DFT results

formula	theory	remark	lattice vibrational entropy at 300 K [k_B per atom]	E_ZPE [meV/atom]
a-Ta0.91Ti0.09O2.455	r2SCAN+rVV10	a learned potential made the glass	2.43	72.0
amorphous Y39Hf38La23 oxynitride with 45% N	r2SCAN+rVV10	a learned potential made the glass	2.79	59.1